AgTi2(PO4)3 in R-3c, electrons | HSE06+SOC (remark: The electrons are so heavy that they may hop rather than move in bands, which the calculation assumes) | absolute Seebeck coefficient S(T = 600 K) at doping level N = 1e+18 cm⁻³ -822 μV K⁻¹ | absolute Seebeck coefficient S(T = 600 K) at doping level N = 1e+19 cm⁻³ -623 μV K⁻¹ | absolute Seebeck coefficient S(T = 600 K) at doping level N = 1e+20 cm⁻³ -426 μV K⁻¹ | absolute Seebeck coefficient S(T = 600 K) at doping level N = 1e+21 cm⁻³ -234 μV K⁻¹
orthorhombic Nb₂Ta₃W in Imma, orthorhombic | r2SCAN | Bader partial charge averaged over Ta sites 0.20 e | Bader partial charge averaged over Nb sites 0.16 e | Bader partial charge averaged over W sites -0.91 e
Sc6GaBi2 in P-62m | r2SCAN | product of resistivity and electron mean free path along the least favourable axis 64.8 ×10⁻¹⁶ Ω m² | spin polarisation of the current -17 %
monoclinic ordered BaIn₁.₅Ga₀.₅ in Cm, monoclinic | r2SCAN | elastic constant C46 -1.9 GPa
rhombohedral AsCsSr₂ in R-3m, rhombohedral, start: r²SCAN | G₀W₀@r2SCAN | G0W0 electron lifetime at 2 eV 1.5 fs | electron λ_inel (2 eV, G₀W₀) 0.5 nm | G0W0 quasiparticle lifetime of holes 2 eV below the Fermi level 3.9 fs | hole IMFP at 2 eV (G0W0) 0.8 nm | electron λ_inel (5 eV, G₀W₀) 0.3 nm
monoclinic Pd₂Si₂Zn in C2/m, monoclinic | PET-OMat-S (machine-learned potential) | ω_max(Γ) of the simulation cell 392.6 cm⁻¹
tetragonal Ga₂MgTe₄ in I422, tetragonal | SevenNet-l3i5 (machine-learned potential) | atomic volume 30 Å³/atom
chalcopyrite lithium aluminum telluride | r2SCAN+rVV10 shifted to the HSE06 gap | E_onset (direct absorption, α = 1/μm) 3.68 eV | calculated absorption onset relative to the band gap 0.60 eV | E_onset (direct absorption, α = 10/μm) 3.83 eV | direct-transition absorption coefficient α(589 nm) 0.00 per μm | photovoltaic efficiency limit of a 0.5 μm film from direct optical transitions 0.6 %
rhombohedral CaPd₃Pt₆Sr₂ in R-3m, rhombohedral | r2SCAN | bulk modulus K 140 GPa
monoclinic O₈S₂Te in C2/m, monoclinic | r2SCAN and r2SCAN+rVV10 (remark: has imaginary modes) | ε∞ 3.50 | optical index n 1.87 | birefringence Δn 0.562 | optical reflectivity at photon energies below Eg 0.092 | electronic part of the polarisability (αel) 15.9 Å³ per formula unit | highest infrared-active longitudinal optical mode frequency 1363 cm⁻¹
amorphous Zr50Ti32Bi18 oxide | r2SCAN with HSE06's shift (remark: a learned potential made the glass) | calculated Tauc gap 3.94 eV | n at 633 nm 2.318
monoclinic Al₃O₆V in C2, monoclinic, ion: H, by: interstitial, directions: 1 | a search for hops corrected in HSE06 (with a learned potential, which alone relaxed some or all structures) | hydrogen interstitial migration energy along the most favorable pathway (HSE06) 0.21 eV
tetragonal scheelite BVO in I4₁/a, tetragonal, v_Bi defect | HSE06 (remark: further charges may be stable) | (+/3-) transition level above the valence band 0.67 eV | (+/3-) transition level below the conduction band 2.62 eV
trigonal Cl₆InNaPb in P-31c, trigonal | r2SCAN shifted to the HSE06 gap+SOC | real part of the refractive index at 589 nm with the electric field perpendicular to c 1.96 | nc(589 nm) 1.95
monoclinic Ba₂Cl₈CsV in P2/m, monoclinic | r2SCAN+U+rVV10 shifted to the HSE06 gap | E_onset (direct absorption, α = 1/μm) 2.98 eV | calculated absorption onset relative to the band gap 0.09 eV | E_onset (direct absorption, α = 10/μm) 5.56 eV | direct-transition absorption coefficient α(589 nm) 0.00 per μm | photovoltaic efficiency limit of a 0.5 μm film from direct optical transitions 1.9 %
tetragonal CoNi₆Rh in P4/mmm, tetragonal | PBEsol | E_form 0.0 eV atom⁻¹
monoclinic CoMnN₂Sr in Cc, monoclinic | r2SCAN | density 5.66 g/cc | decomposition energy ΔEd (compound minus competing phases) 115 meV per atom | crystal binding energy relative to isolated atoms 4.42 eV atom⁻¹
tetragonal Ag₂SiSnSr in I4mm, tetragonal | PET-OMAD-S (machine-learned potential) | bulk modulus K 66 GPa
tetragonal B₂Fe₅Hf₂Mn in P4/mbm, tetragonal | r2SCAN | calculated electronic band gap Eg with SOC included 0.00 eV
α-calcium metasilicate in C2/c, monoclinic | r2SCAN+SOC | SOC-induced valence-band spin splitting 0.00 meV | spin-splitting coefficient αVB 0.00 eV Å | energy separation of the spin-split conduction bands 0.00 meV | spin-splitting parameter α of the conduction band 0.00 eV Å
orthorhombic AgCa₂Ge₃ in Fddd, orthorhombic | r2SCAN | smallest germanium–germanium separation d_min 2.43 Å | minimum Ag–Ge interatomic distance 2.51 Å | minimum Ca–Ge interatomic distance 3.13 Å
triclinic CLaNi in P-1, triclinic | r2SCAN | absorption cross section per particle volume (C_abs/V) for a small sphere immersed in water, 400 to 700 nm 16 μm²/μm³ | absorption cross section per particle volume (C_abs/V) for a small sphere immersed in water, 700 to 1350 nm 6.2 μm²/μm³
Na2Ga2OSe3 in C2, +0.5% uniaxial strain along [010] | r2SCAN | strain energy per atom 0.076 meV per atom | σ_uniaxial (tensile > 0) 0.217 GPa
monoclinic Br₂I₄K₂V in C2/m, monoclinic | r2SCAN+U+rVV10 | potassium electric field gradient (Vzz) -0.31 ×10²¹ V/m² | quadrupole asymmetry parameter for potassium 0.90 | K quadrupolar coupling constant CQ (absolute value) 0.453 MHz | highest ν_NQR(K) 0.255 MHz | vanadium electric field gradient (Vzz) 4.48 ×10²¹ V/m² | quadrupole asymmetry parameter for vanadium 0.02
Hf3TiIr12 in P4/mmm, neutral Ir vacancy (site 4 of 5), 32-atom cell | r2SCAN+SOC | N(E) within ~0.4 eV of EF 0.755 states/eV per atom
SrIn2Se4 in Fddd, In on Sr's site, site 16f at 0.12 0.37 0.12, in the growth that favours it most | r2SCAN+rVV10 with HSE06 band edges (remark: further charges may be stable) | defect formation energy at mid-gap 1.09 eV
triclinic C₃₀H₃₀CoN₄O₁₀ in P-1, triclinic | r2SCAN+rVV10 | net spin moment 0.0 μB per atom
tetragonal CoIn₄Mg in I4/mcm, tetragonal | r2SCAN | density of states at the Fermi energy 0.50 per eV per atom
TiPt3Zn2 in P-3m1 | r2SCAN | real relative permittivity (n² − k²) at 633 nm -3.7 | imaginary relative permittivity (2nk) at 633 nm 15
CsKZnI4 in P21/m | r2SCAN+rVV10 | energy above the convex hull 0.0 meV per atom | crystal binding energy relative to isolated atoms 2.63 eV atom⁻¹ | density 4.18 g/cc | SOC-corrected formation energy -1.302 eV atom⁻¹
LaCu3Rh4O12 in Im-3 | r2SCAN | 1D u_rms(La) at 298 K 0.067 Å | 1D u_rms(Cu) at 298 K 0.060 Å | 1D u_rms(Rh) at 298 K 0.052 Å | 1D u_rms(O) at 298 K 0.085 Å
tetragonal P₂S₈Ti in P-4n2, tetragonal, for T = 600 K | r2SCAN+rVV10 | phonon thermal conductivity along the a axis 0.98 W m⁻¹ K⁻¹ | κL,b 0.98 W m⁻¹ K⁻¹ | lattice part of the thermal conductivity along c 0.51 W m⁻¹ K⁻¹